Calculations on GeOsSe [P21/c] with r2SCAN+rVV10 yield a cell volume V (Z = 4) of 207.7 Å³.

With HSE06, we obtain for Ta$_4$Ni [#87] a volume of the conventional unit cell of 167.3 Å³ and a number of formula units Z of 2.

Calculations on Pb$_4$SO$_7$ [#146] with r2SCAN yield a unit cell volume (hexagonal axes) of 503.2 Å³ and a number of formula units Z of 3.

With r2SCAN+U, we obtain for Ag$_2$CuNiF$_6$ [#14] a conventional cell volume (20 atoms) of 244.6 Å³.

Calculations on In$_3$Ga$_2$As$_3$Sb$_2$ [#44] with r2SCAN yield a unit cell volume of 573.1 Å³, a number of formula units Z of 2 and a volume per atom of 28.65 Å³.

Calculations on NiCr2O4 [Imma] with r2SCAN+U yield a conventional cell volume (28 atoms) of 289.0 Å³.

Calculations on RbNdTa$_2$O$_6$ [#51] with r2SCAN+rVV10 yield a cell volume V of 259.6 Å³, a number of formula units Z of 2 and a volume per atom of 12.98 Å³.

With r2SCAN, we obtain for Sc5Co2Te [I4/mcm] a unit cell volume of 637.8 Å³ and a number of formula units Z of 4.

With r2SCAN, we obtain for Li$_2$ZrWO$_6$ [#146] a conventional cell volume (hexagonal axes, 30 atoms) of 321.6 Å³.

With r2SCAN, we obtain for tetragonal yttrium oxyfluoride a conventional cell volume (6 atoms) of 80.10 Å³ and a volume per atom of 13.35 Å³.

Calculations on CrPt$_3$ [#194] with r2SCAN yield a unit cell volume (16 atoms) of 236.8 Å³ and a volume per atom of 14.80 Å³.

Calculations on stannite-type CuMn$_2$InSe$_4$ with MACE-MPA-0+D3(BJ) (machine-learned potential) yield a volume of the conventional unit cell of 391.1 Å³, a number of atoms in the cell of 16 and a volume per atom of 24.45 Å³.

With PBE, we obtain for MgY$_2$Se$_4$ [#187] a unit cell volume of 227.8 Å³, a number of atoms in the cell of 7 and a volume per atom of 32.54 Å³.

With PBEsol, we obtain for NdCuPb [#194] (remark: not the ground state; doubtful) a cell volume V of 142.3 Å³ and a number of formula units Z of 2.

Calculations on BaMg$_4$SnSb$_2$ [#166] with HSE06 yield a unit cell volume (hexagonal axes) of 718.3 Å³, a number of atoms in the cell of 24 and a volume per atom of 29.93 Å³.

With r2SCAN+U, we obtain for delafossite AgCrO2 [R-3m] a conventional cell volume (hexagonal axes, Z = 3) of 144.2 Å³.

With r2SCAN+D4, we obtain for SbBiSeTe$_2$ [#160] a unit cell volume (hexagonal axes, Z = 3) of 483.2 Å³.

Calculations on Zr2(PO4)2(SeO4) [Cc] with r2SCAN yield a cell volume (Z = 4) of 1076 Å³.

Calculations on Co$_6$PdCu [#25] with PBEsol yield a volume of the conventional unit cell of 88.76 Å³ and a number of atoms in the cell of 8.

Calculations on Mn2AlZn [P4/mmm] with LDA yield a conventional cell volume (4 atoms) of 48.02 Å³.

With PET-OMat-S (machine-learned potential), we obtain for In2AlAs3 [I-4m2] a unit cell volume (Z = 2) of 329.1 Å³ and a volume per atom of 27.43 Å³.

With GFN1-xTB (tight binding), we obtain for AgCuCl6 [R-3] a unit cell volume (hexagonal axes) of 624.1 Å³, a number of formula units Z of 3 and a volume per atom of 26.00 Å³.

With r2SCAN, we obtain for CaY$_2$Sb$_3$ [#71] a unit-cell volume of 368.6 Å³ and a number of formula units Z of 2.

With PET-OMAD-S (machine-learned potential), we obtain for Ga$_5$As$_3$Sb$_2$ [#160] a unit-cell volume (hexagonal axes) of 749.5 Å³ and a number of formula units Z of 3.